With r2SCAN, we obtain for Ca1 Hg2 Sb2 in I41/amd, tetragonal a bulk modulus B of 26 GPa.